Computed values

When YHf2Ru3 [P4/mmm] is calculated with r²SCAN, the shear modulus is 86.2 GPa, the modulus of elasticity in tension is 222 GPa, the ν is 0.29, the theoretical density is 11.7 g cm⁻³, the modulus of hydrostatic compression is 174 GPa and the universal elastic anisotropy index is 0.40.

When Hf3Rh5 [Cmmm] is calculated with r²SCAN, the Drude plasma energy ħΩ_p is 3.39 eV, the r.m.s. Fermi speed is 4.01 ×10⁵ m/s, the ρ·λ is 19.0 ×10⁻¹⁶ Ω m², the plasma frequency along the direction where it is lowest is 3.26 eV, the plasma frequency along the direction where it is highest is 3.55 eV and the ρ × λ (best axis) is 17.4 ×10⁻¹⁶ Ω m².